DFT results

* As4 Bi5 Se1 (Immm): PBEsol cell volume 531.5 Å³, number of atoms in the cell 20
* VO2F (Pbam): r2SCAN+U volume of the conventional unit cell (Z = 4) 217.6 Å³
* MgZr4Co5 (P4/mmm): r2SCAN conventional cell volume (10 atoms) 161.4 Å³
* WPtRh (I4mm): HSE06 unit cell volume (6 atoms) 88.10 Å³
* CaAl₂O₄-II: r2SCAN volume of the conventional unit cell (56 atoms) 698.9 Å³
* Co4 Ga3 Mn1 (R3̄m): r2SCAN volume of the conventional unit cell (hexagonal axes, Z = 3) 281.8 Å³, volume per atom 11.74 Å³
* As2 In2 O7 Sr1 (R32): r2SCAN unit cell volume (hexagonal axes, Z = 3) 676.8 Å³, volume per atom 18.80 Å³
* Au2 Hf1 Pd3 (Cmmm): r2SCAN volume of the conventional unit cell (Z = 2) 196.8 Å³
* Sb23O30F3 (Cm): r2SCAN+rVV10 cell volume (Z = 2) 2025 Å³
* NbAgCu4 (F-43m): r2SCAN+SOC unit cell volume (Z = 4) 319.0 Å³
* Nb14S5 (Pnma): r2SCAN volume of the unit cell 1250 Å³, number of formula units Z 4, volume per atom 16.45 Å³
* Ba1 Cd1 Pd1 Rh1 (Pmn2₁): PBEsol unit cell volume (Z = 2) 197.5 Å³, volume per atom 24.69 Å³
* Lu4 O5 S1 (C2/c): r2SCAN unit-cell volume 566.4 Å³, number of atoms in the cell 40
* ZnC₄H₄O₄ (C2): MACE-MPA-0 (machine-learned potential) volume of the unit cell (Z = 2) 297.2 Å³
* Ag3 Ge4 Li5 Mg4 Te16 (P4̄): r2SCAN volume of the conventional unit cell (32 atoms) 1019 Å³
* As1 Ba1 H1 (R3m): PET-MAD-S 1.6 (machine-learned potential) unit cell volume (hexagonal axes) 234.0 Å³, number of atoms in the cell 9
* Ca4 Co3 Ir3 Pb2 (R3̄m): r2SCAN cell volume (hexagonal axes, Z = 3) 707.2 Å³, volume per atom 19.64 Å³
* MgCdZn6O8 (Cm): LDA unit cell volume (32 atoms) 382.9 Å³, volume per atom 11.96 Å³
* Hg5 Mg2 S7 (R3̄m): SevenNet-l3i5 (machine-learned potential) unit-cell volume (hexagonal axes, 42 atoms) 869.8 Å³
* B2 TlBr: PET-OMATPES (a learned potential that was trained on r2SCAN), at its own relaxed structure and not DFT's unit cell volume 63.88 Å³, number of atoms in the cell 2
* B3 Zr1 (C2/m): r2SCAN unit cell volume 300.8 Å³, number of atoms in the cell 32, volume per atom 9.400 Å³
* Pr1 Pt1 (Cmcm): PBEsol unit cell volume 191.0 Å³, number of atoms in the cell 8
* 1T-TiS₂: rev-vdW-DF2 volume of the unit cell 55.97 Å³, number of atoms in the cell 3, volume per atom 18.66 Å³
* Au1 Ga1 Te2 (P3m1): PET-MAD-S 1.6 (machine-learned potential) unit cell volume (Z = 1) 123.5 Å³, volume per atom 30.87 Å³
* CsCuO (Cmcm): r2SCAN+U unit-cell volume (Z = 4) 311.5 Å³
* Ge4 S4 Se1 Sn2 Te1 (Cm): PET-MAD-S 1.6 (machine-learned potential) (remark: doubtful: it relaxed to a cell whose proportions differ from the given one's by over 8%) unit cell volume (Z = 2) 589.9 Å³, volume per atom 24.58 Å³
* Pt1 Ti1 (Cmcm): PBE cell volume (Z = 4) 128.7 Å³
* Cs1 Hg1 Li1 Se2 (I4̄m2): PBEsol conventional cell volume (Z = 2) 275.9 Å³
* Mo3 S10 Ta2 (Cm): rVV10 cell volume (30 atoms) 569.2 Å³, volume per atom 18.97 Å³
* Ce1 O6 U1 V1 (P3̄1c): r2SCAN+U unit-cell volume 258.5 Å³, number of formula units Z 2
* Ga2 S1 Se1 (P6₃mc): PBE+D3(BJ) cell volume 183.9 Å³, number of formula units Z 2, volume per atom 22.98 Å³
* Se (Pmma): r2SCAN+D3(BJ) volume of the conventional unit cell (4 atoms) 92.01 Å³